DFT results

trigonal NaCuMnS2 (P3m1, No. 156) by r2SCAN -> formation enthalpy -0.96 eV per atom
K2BaPt3P3 (P-6m2) by r2SCAN -> width of the transparency window above the lowest plasmon 0.00 eV, hyperbolic window width ΔE 0.84 eV, chroma 19, CIELAB lightness 81, color coordinate a* -8, b* component in CIE L*a*b* color space 17
Mg/O co-doped GaSe (Mg: 10^18 cm⁻³, O: 10^16 cm⁻³, growth temperature: 575 °C, anion share: 1) by VASP (PBEsol with hybrid band edges) -> log10 of the hole concentration in cm⁻³ 14.27, acceptor depth 0.225 eV, log10(compensating charge concentration [cm^-3]) 17.8
trigonal AcTh2BiSb2 (P-3m1, No. 164) by linear response in PBEsol -> total EPC strength 0.27